DFT results

crystal	symmetry	case	theory	remark	room-temperature resistivity [μΩ·cm]
D022 niobium trialuminide	I4/mmm	external pressure of 5 GPa	DFT (PBEsol)	doubtful	17.8
AlRu2Ta	P4/mmm	-	DFT (PBEsol)	-	10.5